Computed values

PBEsol gives Ga1 Mn3 Ti4 [Im-3m, #229] a bulk elastic modulus of 176 GPa.
r2SCAN gives Bi2 O21 S6 [P-1, #2] a bulk elastic modulus of 32 GPa.
r2SCAN+rVV10 predicts that Sr2Pd3Bi2 [C2/m] has a bulk elastic modulus of 67 GPa.
r2SCAN predicts that Au4 Ge1 Sr2 Zn3 [P-4m2, #115] has a bulk elastic modulus of 77 GPa.
r2SCAN gives Al1 Ga2 Ni3 [P4/mmm, #123] a bulk elastic modulus of 178 GPa.
r2SCAN gives As1 Ba4 Br5 [Immm, #71] a bulk elastic modulus of 22 GPa.
HSE06 gives Ta2AlC MAX phase a bulk elastic modulus of 206 GPa. As measured, Ta2AlC (P63/mmc) has a bulk modulus of 251 GPa (MAX phase).
SevenNet-l3i5 (machine-learned potential) gives O12 Sb1 Y6 [R-3, #148] a bulk elastic modulus of 142 GPa.
r2SCAN+U gives FeV(PO4)2F2 [P-1] a bulk elastic modulus of 68 GPa.
SevenNet-0 (machine-learned potential) gives Ca1 O3 Pt1 [P6322, #182] a bulk elastic modulus of 90 GPa.
r2SCAN gives As2 Hf3 Mo3 P1 [P-62m, #189] a bulk elastic modulus of 202 GPa.
MACE-MPA-0 (machine-learned potential) predicts that La1 P1 Ru1 [P4/nmm, #129] (remark: doubtful: it relaxed to a cell whose proportions differ from the given one's by over 8%) has a bulk elastic modulus of 58 GPa.